## SnGaCuSe4 (I-4), neutral Ga_Sn, 35-atom supercell, referenced to the pure elements
GGA-PBEsol results
formation energy: -0.2 eV

## Cu3Ag3P2S8 (P1), conduction electrons
r2SCAN+SOC results
max. power factor/τ (Seebeck magnitude ≥ 100 μV/K, T = 300 K): 1.9 ×10¹⁰ W/(m K² s)
max. power factor/τ (Seebeck magnitude ≥ 100 μV/K, T = 600 K): 8.1 ×10¹⁰ W/(m K² s)

## MnPtSrGe2 (I-4m2)
GGA-PBEsol results
magnetic moment per atom: 0.6 μB per atom

## C2N2Te2 (P2_12_12_1), under an applied pressure of 2 GPa
RS-DDH results
theoretical E_gap: 3.4 eV

## Al2PtSr (R-3m)
HSE06 results
mean density of states in a window of roughly ±0.2 eV centred on E_F: 0.607 states/eV per atom
⟨v_F⟩: 4.479 10⁵ m/s

## InRhTi2 (P4/mmm)
r²SCAN results
unscreened free-electron (Drude) plasma energy: 3.15 eV
minimum Drude plasma frequency over polarization directions: 2.57 eV
energy of the lowest plasmon mode: 12.50 eV
percentage of solar radiation absorbed by an opaque slab: 44 %
daylight transmission at 10 nm thickness: 21 %
hyperbolic bandwidth: 0.00 eV

## ZnPd2Ni (I4/mmm)
r²SCAN results
magnetic moment on the nickel atom: 0.91 μ_B
magnetic moment on the palladium atom: 0.12 μ_B

## Y2MgRh2 (C2/c)
r²SCAN results
rhodium electric field gradient (V_zz): -12.6 ×10²¹ V/m²
Rh quadrupolar asymmetry parameter η_Q: 0.26

## Al9Ir2Ca (I4_1/amd)
r²SCAN results
Im ε_inter at ħω = 3 eV: 18
Im ε_inter at ħω = 5 eV: 11

## (031)-oriented Al2Ni5Fe surface (Pbam)
r²SCAN results
surface energy σ: 2.2 J m-2

## RhBa6As2I3 (C2/m)
r2SCAN+rVV10 results
effective mass of electrons: 1.40 m_e

## NbScO4 (C2/m), (001)-plane biaxial strain: +2.4%
HSE06 results
lowest q = 0 optical phonon frequency ν_opt (minus sign if imaginary): -60.70 cm^-1

## BaPtO3 (P63mc), (11-20) surface, ending in O over BaPtO
r²SCAN results
energy of filled surface states above the top of the valence band: 0.62 eV
isotropic surface stress f (tensile positive): -0.2 N/m

## SnIrBa (C2/m)
r²SCAN results
cell volume per atom: 29 A^3/atom

## LaPO4 (Pnma)
r²SCAN results
energy above the convex hull: 57 meV per atom
cohesive energy per atom: 6.35 eV/atom
density ρ: 4.35 g/cc
measured: LaPO4 (monazite, P21/c): density = 5.08 g/cm³ (calculated from cell)

## PdNbZrHf (P4mm)
r²SCAN results
average Bader charge of Hf: 1.01 e
average Bader charge of Zr: 1.05 e
average Bader charge of Nb: -0.60 e
average Bader charge of Pd: -1.46 e

## C11b Al2Fe
r²SCAN results
percent a-axis strain at 1% volumetric strain: 0.37
percentage change in lattice constant c for a volume change of 1%: 0.26

## ScCuBa2O4 (P4/mmm)
HSE06 results
theoretical E_gap: 3.5 eV

## Ca3IrCu2 (Pnma)
r²SCAN results
minimum iridium–copper bond distance d_min: 2.44 Å
minimum calcium–iridium bond distance d_min: 2.91 Å

## MgBaO2 (P3_121)
r2SCAN0 results
theoretical E_gap: 5.8 eV

## InCuNi2 (I-4m2)
PET-OMat-S (machine-learned potential) results
B_0: 140 GPa

## Cs2GeO3 (C2/m)
r2SCAN, from the elastic constants results
polycrystalline longitudinal sound velocity: 2.98 km s⁻¹
transverse elastic wave velocity v_t of the polycrystalline material: 1.35 km s⁻¹
Debye characteristic temperature from elastic data: 155 K

## Rh2Pt (P-3m1), Ag substituting for Pt, 1 in 9
GGA-PBEsol results
mean density of states in a window of roughly ±0.4 eV centred on E_F: 1.496 states/eV per atom

## BiAuCaBa (F-43m)
r2SCAN and r2SCAN+rVV10 results
high-frequency relative permittivity: 22.3
ε_0 − ε_∞: 14.0
refractive index n: 4.72
linear birefringence: 0.000
below-gap reflectance: 0.423
α_e: 26.2 Å³ per formula unit